* elpasolite Cs2NaBiF6 in Fm-3m: DFT (r2SCAN) frequency of the most intense infrared-active mode 290 cm-1, band strength A of the most intense infrared absorption 1474 km/mol per formula unit, total IR intensity per unit volume 11.27 km/mol per Å³, strongest IR peak intensity normalized to the sum of all IR intensities 68 %, maximum zone-center phonon frequency without the nonanalytic correction 452 cm-1